DFT results

ZnLa6Sb15 (space group No. 44) by r2SCAN+rVV10 -> unit-cell volume 1316 Å³, number of formula units Z 2, volume per atom 29.92 Å³
TiCrO4 (space group No. 109) by r2SCANh -> volume of the unit cell (Z = 4) 235.7 Å³
PtIrHfMg (space group No. 216) by DFT (r2SCAN) -> volume of the conventional unit cell 264.3 Å³, number of formula units Z 4
SrZrO3 (space group Imma) by PET-MAD-S 1.6+D3(BJ) (machine-learned potential) -> unit cell volume (20 atoms) 275.4 Å³
LaBa2Li2N3 (space group No. 156) by rev-vdW-DF2 -> unit cell volume 160.3 Å³, number of formula units Z 1
MgGeP2O8 (space group No. 12) by DFT (r2SCAN) -> unit cell volume 251.0 Å³, number of atoms in the cell 24
Ba5Se3STe (space group Imm2) by DFT (PBEsol) -> unit-cell volume 720.5 Å³, number of atoms in the cell 20
SrCoF6 (space group R-3m) by r2SCAN+U -> unit cell volume (hexagonal axes) 291.6 Å³, number of atoms in the cell 24
BeGeAs2 (space group R3m) by DFT-LDA -> unit cell volume (hexagonal axes, 12 atoms) 230.1 Å³
Cr2CdSeS3 (space group No. 44) by DFT (r2SCAN) -> cell volume (28 atoms) 564.8 Å³, volume per atom 20.17 Å³
ordered W0.5Mo0.5O3 (space group No. 31) by DFT (r2SCAN) -> volume of the unit cell 207.2 Å³, number of atoms in the cell 16, volume per atom 12.95 Å³
Al8Ga7InMnMg7O32 (space group No. 1) by DFT (r2SCAN) -> unit cell volume 551.6 Å³, number of formula units Z 1
germanium oxide (space group No. 20) by DFT (PBEsol) -> volume of the conventional unit cell 391.8 Å³, number of formula units Z 8
ordered Sc0.4In0.2Al0.4N (space group No. 160) by PET-OMAD-S (machine-learned potential) -> conventional cell volume (hexagonal axes, 30 atoms) 308.6 Å³, volume per atom 10.29 Å³
bismuth tetroxide (space group No. 88) by r2SCAN+D4 -> unit cell volume (24 atoms) 338.2 Å³
FeCo3 (space group No. 221) by WC -> conventional cell volume (4 atoms) 42.70 Å³
ZrHf3N4 (space group No. 123) by DFT (r2SCAN) -> conventional cell volume 93.63 Å³, number of formula units Z 1, volume per atom 11.70 Å³
AuAg3Pd4 (space group No. 166) by EAM (force field) -> unit cell volume (hexagonal axes, 24 atoms) 376.5 Å³
WNbTaHfSi2 (space group No. 8) by PET-OMAD-S (machine-learned potential) -> unit cell volume 191.6 Å³, number of formula units Z 2, volume per atom 15.96 Å³
VWN2 (space group No. 187) by MACE-MPA-0 (machine-learned potential) -> unit cell volume 37.37 Å³, number of formula units Z 1
Cd3Mg3Sc2 (space group No. 115) by DFT (r2SCAN) -> cell volume 169.3 Å³, number of formula units Z 1, volume per atom 21.16 Å³
Ni7Ta (space group No. 187) by DFT (PBEsol) -> conventional cell volume 89.20 Å³, number of formula units Z 1
VAg2NaF6 (space group No. 14) by PBE+U -> volume of the unit cell (Z = 2) 284.4 Å³, volume per atom 14.22 Å³
BeMg3Se2Te2 (space group Pmm2) by SevenNet-l3i5 (machine-learned potential) -> unit-cell volume 222.2 Å³, number of atoms in the cell 8, volume per atom 27.78 Å³